Calculated properties

Q: What does r²SCAN give for Sm2Fe15Co2 [Cm, no. 8]?
A: The mean formation energy of a set of vacancies is 2.13 eV.

Task: estimate the PBEsol result for Ti3TaN [Pm-3m].
Answer: minimum optical phonon frequency ω_min at the Γ point (imaginary modes negative) 185.6 1/cm, dimensionless electron–phonon coupling λel-ph 0.313 and electron mean free path (EMFP) at 300 K 6.667 nm

Task: estimate the HSEsol result for Sr2BeAs2 [Cmc21].
Answer: volume per atom 26 Å^3/atom

Task: estimate the PBEsol result for ordered In0.25Al0.25Ga0.5Sb [I-4, no. 82] (remark: doubtful: the gap is so narrow that the bands may be inverted).
Answer: harmonic mean of the directional hole effective masses 0.047 m_0

Task: estimate the r²SCAN result for the Zn interstitial in non-crystalline Al40O60 (mean over sites, Fermi level at the valence band's top, against hcp Zn) (remark: the same calculation in HSE06 failed its lab check; a learned potential made the glass).
Answer: E_f (q = +2) -2.59 eV, E_f (q = +1) 0.17 eV and E_f (q = 0) 2.59 eV

Task: estimate the r2SCAN+rVV10 result for non-crystalline 82.1SnO2-15.4HfO2-2.6In2O3 (mol%) (remark: a learned potential made the glass).
Answer: ε∞ 4.30 and static dielectric constant κ 14.8

Q: What does HSE06 give for W substituting for Ta in Ag2Ta4O11 [R-3c, no. 167] (site 6b at 0 0 0)?
A: The (+/0) charge transition level above the VBM is 3.10 eV, the (+/0) charge transition level below the CBM is 1.03 eV, the (0/−) charge transition level above the VBM is 3.38 eV, the (0/−) charge transition level below the CBM is 0.75 eV, the (−/2−) charge transition level above the VBM is 3.80 eV and the (−/2−) charge transition level below the CBM is 0.33 eV.

Task: estimate the r2SCAN+rVV10+SOC result for La4NiPt3Si4 [C2, no. 5].
Answer: density of states N(E) averaged over approximately EF ± 0.4 eV 0.640 states/eV per atom